DFT results

Compound & Space group & Functional & Highest O NQR frequency [MHz] \\
\hline
Ra2CaReO6 & Fm-3m & r2SCAN meta-GGA & 0.340 \\